r²SCAN predicts that ZnPd<sub>7</sub>Sb<sub>2</sub> in I4/mmm has a formation energy relative to the convex hull of 70 meV per atom, a cohesive energy of 3.92 eV per atom, an electronic density of states at the Fermi level N(E<sub>F</sub>) of 0.34 per eV per atom, a bare electronic specific heat coefficient γ of 8.0 mJ/(mol K²), a crystal density of 10.1 g/cc and an E<sub>form</sub> (SOC) of -0.391 eV per atom.

r²SCAN gives Ta6AlSb in Pm-3 a formation energy relative to the convex hull of 47 meV per atom, a cohesive energy of 6.89 eV per atom, an electronic density of states at the Fermi level N(E<sub>F</sub>) of 1.33 per eV per atom, a bare electronic specific heat coefficient γ of 25.12 mJ/(mol K²), a crystal density of 14.31 g/cc and an E<sub>form</sub> (SOC) of -0.166 eV per atom.

r²SCAN predicts that GaAuPd<sub>2</sub> in Fmmm has a formation energy relative to the convex hull of 38 meV per atom, a cohesive energy of 4.06 eV per atom, an electronic density of states at the Fermi level N(E<sub>F</sub>) of 0.14 per eV per atom, a bare electronic specific heat coefficient γ of 1.32 mJ/(mol K²), a crystal density of 12.97 g/cc and an E<sub>form</sub> (SOC) of -0.450 eV per atom.

r²SCAN gives IrEuP in P2<sub>1</sub>3 a S<sub>vib</sub>(50 K) of 15.9 J/(mol K), a S<sub>vib</sub>(100 K) of 42.3 J/(mol K), a S<sub>vib</sub>(200 K) of 80.7 J/(mol K), a S<sub>vib</sub>(298 K) of 106.8 J/(mol K), a S<sub>vib</sub>(600 K) of 156.6 J/(mol K) and a S<sub>vib</sub>(1000 K) of 194.4 J/(mol K).

r²SCAN gives Hf3Cu2Zn9 in Immm a formation energy relative to the convex hull of 30 meV per atom, a cohesive energy of 3.07 eV per atom, an electronic density of states at the Fermi level N(E<sub>F</sub>) of 0.41 per eV per atom, a bare electronic specific heat coefficient γ of 13.7 mJ/(mol K²), a crystal density of 9.81 g/cc and an E<sub>form</sub> (SOC) of -0.203 eV per atom.

r2SCAN, harmonic gives TiHf<sub>3</sub>O<sub>8</sub> in P-1 a phonon entropy at 298 K calculated with r2SCAN of 218 J/(mol K), a max. phonon frequency at q = 0 (r2SCAN, without NAC) of 784 cm-1, a r2SCAN most negative phonon frequency (0 if no imaginary modes) of 0 cm-1, a min. optical phonon freq. at Γ (DFT-r2SCAN, neg. if imag.) of 76 cm-1, an average phonon frequency (r2SCAN) of 376 cm-1 and a phonon zero-point energy computed with the r2SCAN functional of 69.8 meV per atom.

r²SCAN predicts that YScAgAu in F-43m has a formation energy relative to the convex hull of 45 meV per atom, a cohesive energy of 4.19 eV per atom, an electronic density of states at the Fermi level N(E<sub>F</sub>) of 0.62 per eV per atom, a bare electronic specific heat coefficient γ of 5.84 mJ/(mol K²), a crystal density of 8.46 g/cc and an E<sub>form</sub> (SOC) of -0.601 eV per atom.

PBEsol+DMFT gives Ni<sub>2</sub>Au<sub>7</sub> in P-31m a linear specific heat coefficient γ of 25.776 mJ/(mol K²).

r²SCAN predicts that Na2PuZr2S6 in C2/m, No. 12 has a formation energy relative to the convex hull of 30 meV per atom, a cohesive energy of 4.96 eV per atom, an electronic density of states at the Fermi level N(E<sub>F</sub>) of 0.33 per eV per atom, a bare electronic specific heat coefficient γ of 8.6 mJ/(mol K²), a crystal density of 4.33 g/cc and an E<sub>form</sub> (SOC) of -1.821 eV per atom.

PBEsol+DMFT predicts that Ba2Nb5O9 in P4/mmm (+3% biaxial strain in the (001) plane) has a linear specific heat coefficient γ of 11.76 mJ/(mol K²).

r²SCAN gives NiTi<sub>6</sub>Sb<sub>2</sub> in P-62m a formation energy relative to the convex hull of 0.0 meV per atom, a cohesive energy of 4.69 eV per atom, an electronic density of states at the Fermi level N(E<sub>F</sub>) of 0.65 per eV per atom, a bare electronic specific heat coefficient γ of 13.68 mJ/(mol K²), a crystal density of 6.23 g/cc and an E<sub>form</sub> (SOC) of -0.485 eV per atom.

r2SCAN, harmonic, at constant volume gives Zn<sub>6</sub>Ba<sub>5</sub>Li<sub>5</sub>K<sub>6</sub>RbGeF<sub>36</sub> in Cm a harmonic heat capacity at 298 K by r2SCAN of 1344 J/(mol K).

r²SCAN predicts that Cu2ScO4 in I41/a has a molar heat capacity at constant volume at 50 K of 11.9 J/(mol K), a molar heat capacity at constant volume at 100 K of 46.2 J/(mol K), a molar heat capacity at constant volume at 200 K of 102.2 J/(mol K), a molar heat capacity at constant volume at 298 K of 132.3 J/(mol K), a molar heat capacity at constant volume at 600 K of 161.7 J/(mol K) and a molar heat capacity at constant volume at 1000 K of 170.1 J/(mol K).

r²SCAN gives Ga<sub>2</sub>ZnTa in I-4m2 a formation energy relative to the convex hull of 40 meV per atom, a cohesive energy of 3.94 eV per atom, an electronic density of states at the Fermi level N(E<sub>F</sub>) of 0.26 per eV per atom, a bare electronic specific heat coefficient γ of 2.44 mJ/(mol K²), a crystal density of 10.36 g/cc and an E<sub>form</sub> (SOC) of -0.168 eV per atom.

r2SCAN+rVV10, harmonic gives Hf2TeSe in P-6m2 (element: Te) an ω<sub>upper</sub>/ω<sub>lower</sub> of the lowest phonon gap (r2SCAN, 1 if none) of 1, a phonon zero-point energy computed with the r2SCAN functional of 27.7 meV per atom, a phonon entropy at 298 K calculated with r2SCAN of 141.6 J/(mol K), an average vibrational frequency of Te (r2SCAN) of 156 cm-1, a tellurium mean force constant ⟨F⟩ calculated with r2SCAN of 196 N/m and a single-axis r.m.s. atomic displacement √⟨u²⟩ of Te at T = 0 K (r2SCAN meta-GGA) of 0.031 Å.

r²SCAN gives Ru<sub>3</sub>CoCa<sub>2</sub>Si<sub>4</sub> in P-4m2 a formation energy relative to the convex hull of 19 meV per atom, a cohesive energy of 5.35 eV per atom, an electronic density of states at the Fermi level N(E<sub>F</sub>) of 0.51 per eV per atom, a bare electronic specific heat coefficient γ of 12.1 mJ/(mol K²) and a crystal density of 5.61 g/cc.